* Na-Au-Cd compound NaAuCd [Pnma, orthorhombic]: r2SCAN meta-GGA net magnetic moment 0.00 μB/formula unit